Simulation summary

compound; symmetry; system; method; remark; E_vac − E_VBM (semilocal DFT) [eV]; surface electron affinity (semilocal DFT) [eV]
(100) Cs4MgS3 surface; #2; -; r2SCAN+rVV10; about 1.6 eV less on a face of like energy; 3.57; 0.66
(10-10) wurtzite MgTe surface; -; against: CdTe; r2SCAN+rVV10; -; 6.21; 3.07
(100) F7GaPd surface; #14; -; r2SCAN+rVV10; -; 10.18; 9.39